First-principles data

compound  symmetry  method  result
Sr-Pt-Cu-Zn compound SrPtCuZn  R3m  HSEsol  unit-cell volume (hexagonal axes) 253.9 Å³; number of formula units Z 3
SbBr3  P63/mcm  r²SCAN+rVV10  unit-cell volume (Z = 2) 276.8 Å³; volume per atom 34.60 Å³
ZnGeO3  C2/c  PBEsol  unit-cell volume (Z = 8) 446.3 Å³; volume per atom 11.16 Å³
Li-Sn compound Li$_{15}$Sn$_{4}$  I$\bar{4}$3d  r2SCAN  unit-cell volume (76 atoms) 1430 Å³; volume per atom 18.82 Å³
strontium carbide (SrC$_{3}$)  P$\bar{1}$  r²SCAN+rVV10  unit-cell volume (40 atoms) 575.2 Å³
potassium bismuth protactinium oxide (K$_{3}$Bi$_{2}$PaO$_{9}$)  P$\bar{3}$m1  r2SCAN  unit-cell volume (15 atoms) 227.2 Å³
Li-Ti-In compound LiTi$_{3}$In$_{2}$  P4/mmm  r2SCAN  unit-cell volume (Z = 1) 112.1 Å³; volume per atom 18.69 Å³
hafnium titanium nitride (Hf$_{3}$TiN$_{4}$)  C2/m  PBE  unit-cell volume 180.8 Å³; number of atoms in the cell 16